formula & method & result & measured \\
\hline
4H-Cu & DFT (r2SCAN) & λ$_e$-ph 0.14; relative contribution of the three lowest phonon branches to λ 34 %; superconducting transition temperature 0.00 K; T$_c$^aniso 0.00 K; renormalized Sommerfeld coefficient γ$_0$(1 + λ$_{ep}$) 0.79 mJ/(K² mol of formula units); N(E$_F$) for both spins 0.30 per eV per atom & Cu (Fm-3m): electron–phonon coupling constant 0.13 (average over Fermi surface); Cu (fcc, Fm-3m): Sommerfeld coefficient 0.695 mJ/(mol K²) \\
alpha-Ce & DFT (r2SCAN) & λ$_e$-ph 0.25; superconducting transition temperature 0.00 K; T$_c$^aniso 0.00 K; renormalized Sommerfeld coefficient γ$_0$(1 + λ$_{ep}$) 4.5 mJ/(K² mol of formula units); N(E$_F$) for both spins 1.53 per eV per atom; ħΩ_p 4.6 eV & Ce (alpha, Fm-3m): Sommerfeld coefficient 12.8 mJ/(mol K²) (low-temperature heat capacity) \\